r2SCAN gives monoclinic ordered VW₂.₅Mo₂.₅ [C2/m, monoclinic] a reflectance (450 nm) of 56 %, a reflectance (550 nm) of 56 %, a reflectance (633 nm) of 59 % and a reflectance (650 nm) of 59 %. r2SCAN gives L21 TbAg₂In a reflectance (450 nm) of 49 %, a reflectance (550 nm) of 60 %, a reflectance (633 nm) of 54 % and a reflectance (650 nm) of 54 %. r2SCAN+rVV10 gives tetragonal ordered ZrGe₀.₅Si₀.₅Te [P4̄m2, tetragonal] a reflectance (450 nm) of 42 %, a reflectance (550 nm) of 40 %, a reflectance (633 nm) of 37 % and a reflectance (650 nm) of 37 %. r2SCAN+rVV10 gives MnTaTe4 [P-3m1] a reflectance (450 nm) of 33 %, a reflectance (550 nm) of 42 %, a reflectance (633 nm) of 41 % and a reflectance (650 nm) of 42 %. r2SCAN+rVV10 predicts that YGaTe2 [R-3m] has a reflectance (450 nm) of 49 %, a reflectance (550 nm) of 41 %, a reflectance (633 nm) of 39 % and a reflectance (650 nm) of 38 %. r2SCAN gives hexagonal Ti₃NiIr₂Al₃ [P6̄2m, hexagonal] a reflectance (450 nm) of 55 %, a reflectance (550 nm) of 53 %, a reflectance (633 nm) of 57 % and a reflectance (650 nm) of 59 %. r2SCAN gives orthorhombic ScZr₂NiAg₂Al₃ [Amm2, orthorhombic] a reflectance (450 nm) of 49 %, a reflectance (550 nm) of 50 %, a reflectance (633 nm) of 53 % and a reflectance (650 nm) of 54 %. r2SCAN predicts that hexagonal YMg₁₄Cu [P6̄m2, hexagonal] has a reflectance (450 nm) of 77 %, a reflectance (550 nm) of 80 %, a reflectance (633 nm) of 82 % and a reflectance (650 nm) of 82 %. r2SCAN gives Ru4AlSi3 [I4/mmm] a reflectance (450 nm) of 40 %, a reflectance (550 nm) of 37 %, a reflectance (633 nm) of 32 % and a reflectance (650 nm) of 30 %. r2SCAN gives orthorhombic Lu₆Ni₂Sn [Immm, orthorhombic] a reflectance (450 nm) of 48 %, a reflectance (550 nm) of 52 %, a reflectance (633 nm) of 54 % and a reflectance (650 nm) of 54 %. r2SCAN predicts that TiMnRu2 [Fm-3m] has a reflectance (450 nm) of 60 %, a reflectance (550 nm) of 56 %, a reflectance (633 nm) of 54 % and a reflectance (650 nm) of 54 %. r2SCAN predicts that orthorhombic Ca₃YS₄ [Cmmm, orthorhombic] has a reflectance (450 nm) of 10 %, a reflectance (550 nm) of 6 %, a reflectance (633 nm) of 3 % and a reflectance (650 nm) of 2 %. r2SCAN predicts that tetragonal Mg₄Hf [I4/mmm, tetragonal] has a reflectance (450 nm) of 77 %, a reflectance (550 nm) of 77 %, a reflectance (633 nm) of 66 % and a reflectance (650 nm) of 67 %. r2SCAN+rVV10 gives Y8Sb3PTe4 [R-3m] a reflectance (450 nm) of 32 %, a reflectance (550 nm) of 29 %, a reflectance (633 nm) of 25 % and a reflectance (650 nm) of 24 %. r2SCAN gives Ba2Au4In3Sb [P-4m2] a reflectance (450 nm) of 55 %, a reflectance (550 nm) of 62 %, a reflectance (633 nm) of 64 % and a reflectance (650 nm) of 64 %. r2SCAN predicts that tetragonal Y₂Pt₃GaGe₄ [P4̄m2, tetragonal] has a reflectance (450 nm) of 50 %, a reflectance (550 nm) of 49 %, a reflectance (633 nm) of 50 % and a reflectance (650 nm) of 50 %. r2SCAN predicts that orthorhombic ordered LaGa₁.₅Al₀.₅ [Fmmm, orthorhombic] has a reflectance (450 nm) of 48 %, a reflectance (550 nm) of 44 %, a reflectance (633 nm) of 45 % and a reflectance (650 nm) of 46 %. r2SCAN gives orthorhombic Sc₄In₃Ge [Pmm2, orthorhombic] a reflectance (450 nm) of 42 %, a reflectance (550 nm) of 46 %, a reflectance (633 nm) of 44 % and a reflectance (650 nm) of 43 %. r2SCAN predicts that tetragonal ZrV₄Mo₅ [P4/mmm, tetragonal] has a reflectance (450 nm) of 56 %, a reflectance (550 nm) of 61 %, a reflectance (633 nm) of 62 % and a reflectance (650 nm) of 62 %. r2SCAN predicts that Sr2Pt3Al4Ge [P-4m2] has a reflectance (450 nm) of 58 %, a reflectance (550 nm) of 69 %, a reflectance (633 nm) of 67 % and a reflectance (650 nm) of 67 %. r2SCAN predicts that tetragonal AgZn₂MnS₄ [I4̄2m, tetragonal] has a reflectance (450 nm) of 20 %, a reflectance (550 nm) of 13 %, a reflectance (633 nm) of 10 % and a reflectance (650 nm) of 9 %. r2SCAN gives TiNi3 [P63/mmc] a reflectance (450 nm) of 63 %, a reflectance (550 nm) of 64 %, a reflectance (633 nm) of 63 % and a reflectance (650 nm) of 62 %. r2SCAN predicts that orthorhombic HfZnSi [Pnma, orthorhombic] has a reflectance (450 nm) of 48 %, a reflectance (550 nm) of 52 %, a reflectance (633 nm) of 54 % and a reflectance (650 nm) of 54 %. r2SCAN+rVV10 gives TlAg2TeBr8 [P2/m] a reflectance (450 nm) of 35 %, a reflectance (550 nm) of 32 %, a reflectance (633 nm) of 29 % and a reflectance (650 nm) of 28 %.